Calculated properties

At the r2SCAN+D4 level, the (110) face of Hf₂N₃H₂ in C2/m shows a surface energy σ of 0.90 J/m2.
According to DFT-r2SCAN, the (331) face of half-Heusler ZrPtPb (remark: may be polar) has a surface energy σ of 1.69 J/m2.
According to DFT-r2SCAN, the (001) face of Ca₂MgPd₁₃Si₂ in P4mm has a surface energy σ of 1.30 J/m2.
According to DFT-r2SCAN, the (103) face of ZrCu₂Si₂ in I4/mmm has a surface energy σ of 1.35 J/m2.
According to DFT-r2SCAN, the (211) face of HfNiAu in I4mm (no spin) has a surface energy σ of 2.01 J/m2.
According to WC, the (0001) face of cadmium oxide in P6₃/mmc (7.1 Å film) (remark: doubtful: it includes the strain energy of another functional's geometry) has a surface energy σ of 0.55 J/m2. Experimentally, CdO (Fm-3m) has a mean surface energy of 0.5 J/m² (rough surface enthalpy from heat of dissolution of powder, heat of solution calorimetry).
According to DFT (LDA), the (010) face of Ca₂NiCuSn₄ in Amm2 (8.7 Å film) (remark: doubtful: it includes the strain energy of another functional's geometry) has a surface energy σ of 0.84 J/m2.
At the DFT-r2SCAN level, the (102) surface of Sc2ZnAl3 in Fmmm shows a surface energy σ of 1.33 J/m2.